ordered Hg0.5Cd0.5Te (Cm), hole-type charge carriers
functional: r²SCAN + spin-orbit coupling
remark: The undoped crystal's own electrons and holes change the coefficient by 10 μV/K or more up to 10¹⁸ per cm³ at 300 K, up to 10¹⁹ at 600 K and up to 10¹⁹ at 900 K, and the second set's often at heavier doping and lower temperature too. Those values, of which some even have their sign reversed, hang on the gap, and on giving electrons and holes the same relaxation time. r2SCAN usually makes a gap too narrow. HSE06 gives these bands a gap of 0.46 eV
thermoelectric power at 600 K and a carrier density of 1e+18 cm⁻³: -60 μV/K
thermoelectric power at 600 K and a carrier density of 1e+19 cm⁻³: 234 μV/K
thermoelectric power at 600 K and a carrier density of 1e+20 cm⁻³: 164 μV/K
thermoelectric power at 600 K and a carrier density of 1e+21 cm⁻³: 54 μV/K

Ta3Sb(PO4)6 (R3), electron transport
functional: HSE06 + spin-orbit coupling
remark: The electrons are so heavy that they may hop rather than move in bands, which the calculation assumes
thermoelectric power at 600 K and a carrier density of 1e+18 cm⁻³: -753 μV/K
thermoelectric power at 600 K and a carrier density of 1e+19 cm⁻³: -555 μV/K
thermoelectric power at 600 K and a carrier density of 1e+20 cm⁻³: -356 μV/K
thermoelectric power at 600 K and a carrier density of 1e+21 cm⁻³: -153 μV/K

TaSbO5 (C2/c), hole-type charge carriers
functional: r²SCAN + spin-orbit coupling
thermoelectric power at 600 K and a carrier density of 1e+18 cm⁻³: 686 μV/K
thermoelectric power at 600 K and a carrier density of 1e+19 cm⁻³: 489 μV/K
thermoelectric power at 600 K and a carrier density of 1e+20 cm⁻³: 295 μV/K
thermoelectric power at 600 K and a carrier density of 1e+21 cm⁻³: 132 μV/K

2H-MoSeS, electron transport
functional: r²SCAN + spin-orbit coupling
remark: The undoped crystal's own electrons and holes change the coefficient by 10 μV/K or more up to 10¹⁸ per cm³ at 900 K, and the second set's often at heavier doping and lower temperature too. Those values hang on the gap, and on giving electrons and holes the same relaxation time. r2SCAN usually makes a gap too narrow. HSE06 gives these bands a gap of 1.35 eV
thermoelectric power at 600 K and a carrier density of 1e+18 cm⁻³: -709 μV/K
thermoelectric power at 600 K and a carrier density of 1e+19 cm⁻³: -511 μV/K
thermoelectric power at 600 K and a carrier density of 1e+20 cm⁻³: -317 μV/K
thermoelectric power at 600 K and a carrier density of 1e+21 cm⁻³: -145 μV/K

Sr2CaWO6 (P2_1/c), hole-type charge carriers
functional: HSE06 + spin-orbit coupling
remark: The holes are so heavy that they may hop rather than move in bands, which the calculation assumes
thermoelectric power at 600 K and a carrier density of 1e+18 cm⁻³: 869 μV/K
thermoelectric power at 600 K and a carrier density of 1e+19 cm⁻³: 670 μV/K
thermoelectric power at 600 K and a carrier density of 1e+20 cm⁻³: 472 μV/K
thermoelectric power at 600 K and a carrier density of 1e+21 cm⁻³: 273 μV/K

TeO2 (Pmc2_1), hole-type charge carriers
functional: r²SCAN + spin-orbit coupling
thermoelectric power at 600 K and a carrier density of 1e+18 cm⁻³: 689 μV/K
thermoelectric power at 600 K and a carrier density of 1e+19 cm⁻³: 491 μV/K
thermoelectric power at 600 K and a carrier density of 1e+20 cm⁻³: 295 μV/K
thermoelectric power at 600 K and a carrier density of 1e+21 cm⁻³: 121 μV/K

K2PbBe2F8 (R-3m), hole-type charge carriers
functional: HSE06 + spin-orbit coupling
thermoelectric power at 600 K and a carrier density of 1e+18 cm⁻³: 816 μV/K
thermoelectric power at 600 K and a carrier density of 1e+19 cm⁻³: 618 μV/K
thermoelectric power at 600 K and a carrier density of 1e+20 cm⁻³: 419 μV/K
thermoelectric power at 600 K and a carrier density of 1e+21 cm⁻³: 217 μV/K

TlTbS2 (R-3m), hole-type charge carriers
functional: r²SCAN + spin-orbit coupling
thermoelectric power at 600 K and a carrier density of 1e+18 cm⁻³: 465 μV/K
thermoelectric power at 600 K and a carrier density of 1e+19 cm⁻³: 271 μV/K
thermoelectric power at 600 K and a carrier density of 1e+20 cm⁻³: 108 μV/K

K4SrU3O12 (Im-3m), hole-type charge carriers
functional: r²SCAN + spin-orbit coupling
thermoelectric power at 600 K and a carrier density of 1e+18 cm⁻³: 691 μV/K
thermoelectric power at 600 K and a carrier density of 1e+19 cm⁻³: 493 μV/K
thermoelectric power at 600 K and a carrier density of 1e+20 cm⁻³: 297 μV/K
thermoelectric power at 600 K and a carrier density of 1e+21 cm⁻³: 118 μV/K

colquiriite-type LiSrAlF6, hole-type charge carriers
functional: r²SCAN + spin-orbit coupling
remark: The holes are so heavy that they may hop rather than move in bands, which the calculation assumes
thermoelectric power at 600 K and a carrier density of 1e+18 cm⁻³: 940 μV/K
thermoelectric power at 600 K and a carrier density of 1e+19 cm⁻³: 742 μV/K
thermoelectric power at 600 K and a carrier density of 1e+20 cm⁻³: 544 μV/K
thermoelectric power at 600 K and a carrier density of 1e+21 cm⁻³: 346 μV/K

β-quartz-type AlPO4, electron transport
functional: HSE06 + spin-orbit coupling
thermoelectric power at 600 K and a carrier density of 1e+18 cm⁻³: -502 μV/K
thermoelectric power at 600 K and a carrier density of 1e+19 cm⁻³: -306 μV/K
thermoelectric power at 600 K and a carrier density of 1e+20 cm⁻³: -133 μV/K

Lu2MoO6 (C2/c), hole-type charge carriers
functional: HSE06 + spin-orbit coupling
thermoelectric power at 600 K and a carrier density of 1e+18 cm⁻³: 685 μV/K
thermoelectric power at 600 K and a carrier density of 1e+19 cm⁻³: 486 μV/K
thermoelectric power at 600 K and a carrier density of 1e+20 cm⁻³: 286 μV/K
thermoelectric power at 600 K and a carrier density of 1e+21 cm⁻³: 74 μV/K

β-BaZrF6, hole-type charge carriers
functional: HSE06 + spin-orbit coupling
thermoelectric power at 600 K and a carrier density of 1e+18 cm⁻³: 792 μV/K
thermoelectric power at 600 K and a carrier density of 1e+19 cm⁻³: 593 μV/K
thermoelectric power at 600 K and a carrier density of 1e+20 cm⁻³: 396 μV/K
thermoelectric power at 600 K and a carrier density of 1e+21 cm⁻³: 207 μV/K

RhSbO4 (I41md), electrons
functional: HSE06 + spin-orbit coupling
thermoelectric power at 600 K and a carrier density of 1e+18 cm⁻³: -477 μV/K
thermoelectric power at 600 K and a carrier density of 1e+19 cm⁻³: -282 μV/K
thermoelectric power at 600 K and a carrier density of 1e+20 cm⁻³: -113 μV/K